DFT results

[r2SCAN] tetragonal YC2 (I4/mmm): CV at 50 K = 9.6 J/(mol K), CV at 100 K = 24.3 J/(mol K), CV at 200 K = 45.9 J/(mol K), CV at 298 K = 55.5 J/(mol K), CV at 600 K = 66.3 J/(mol K), CV at 1000 K = 70.8 J/(mol K)
[r2SCAN] Y₄Se₃S (Cmmm): ΔE_hull = 5 meV atom⁻¹, E_coh = 5.46 eV/atom, N(EF) = 0.37 per eV per atom, γ_bare = 7.04 mJ/(mol K²), density = 5.57 g/cc
[r2SCAN] Hf₅Mn₄Zn (P4/mmm): ΔE_hull = 111 meV atom⁻¹, E_coh = 4.68 eV/atom, N(EF) = 0.86 per eV per atom, γ_bare = 20.3 mJ/(mol K²), density = 11.44 g/cc, spin-orbit-corrected formation energy per atom = -0.075 eV/atom
[r2SCAN] Sc12Fe6Bi (Im-3): ΔE_hull = 99 meV atom⁻¹, E_coh = 4.22 eV/atom, N(EF) = 0.94 per eV per atom, γ_bare = 42.2 mJ/(mol K²), density = 4.73 g/cc, spin-orbit-corrected formation energy per atom = -0.078 eV/atom
[r2SCAN] CrFe₂Ni (I4̄m2): ΔE_hull = 141 meV atom⁻¹, E_coh = 4.29 eV/atom, N(EF) = 0.66 per eV per atom, γ_bare = 6.20 mJ/(mol K²), density = 7.89 g/cc
[r2SCAN] LaNi2BiAs (P4/nmm): ΔE_hull = 62 meV atom⁻¹, E_coh = 4.35 eV/atom, N(EF) = 0.39 per eV per atom, γ_bare = 4.60 mJ/(mol K²), density = 9.17 g/cc, spin-orbit-corrected formation energy per atom = -0.651 eV/atom
[r2SCAN] BaCo₂GeP (I4mm): ΔE_hull = 15 meV atom⁻¹, E_coh = 4.35 eV/atom, N(EF) = 0.41 per eV per atom, γ_bare = 4.85 mJ/(mol K²), density = 6.41 g/cc
[r2SCAN+rVV10] Pd2RhTe6 (C2/m): ΔE_hull = 20 meV atom⁻¹, E_coh = 3.68 eV/atom, N(EF) = 0.40 per eV per atom, γ_bare = 8.46 mJ/(mol K²), density = 8.13 g/cc, spin-orbit-corrected formation energy per atom = -0.369 eV/atom